Compound, Space group, Theory, Remark, Result
La2AgAuO4, "P-1, no. 2", HSE, -, unit cell volume (8 atoms) 146.5 Å³
Tl2RuCl2Br4, "C2/m, no. 12", GGA-PBEsol, -, volume of the unit cell 486.4 Å³; number of formula units Z 2
Rb3Cu2NiF9, "C2, no. 5", r²SCAN+U, -, unit cell volume 414.3 Å³; number of formula units Z 2; volume per atom 13.81 Å³
Zr6MnBi2, "P-62m, no. 189", r²SCAN, -, unit cell volume 204.0 Å³; number of atoms in the cell 9; volume per atom 22.67 Å³
Eu2H2(BH4)Br, "Pmm2, no. 25", r²SCAN, -, conventional cell volume (Z = 1) 127.2 Å³
Cd3BN3, "P4/mmm, no. 123", GGA-PBEsol, -, volume of the conventional unit cell 93.09 Å³; number of atoms in the cell 7; volume per atom 13.30 Å³
Ti3Co2Ir3, "P-62m, no. 189", HSE, -, volume of the conventional unit cell (8 atoms) 108.0 Å³
tetragonal barium titanate, -, rigid-ion Morse (force field), doubtful, volume of the unit cell 64.12 Å³; number of formula units Z 1
Sc2MnFeC2, "P-42m, no. 111", r²SCAN, -, cell volume V 165.6 Å³; number of formula units Z 2
CsHf2B6, "Pbcm, no. 57", r²SCAN, -, unit-cell volume (Z = 4) 608.0 Å³
tantalum nitride, "Cmcm, no. 63", GGA-PBEsol, -, conventional cell volume (8 atoms) 84.76 Å³
Cs2Sr2Cl3Br3, "P-4m2, no. 115", PET-OMAD-S (machine-learned potential), -, unit cell volume 382.0 Å³; number of atoms in the cell 10; volume per atom 38.20 Å³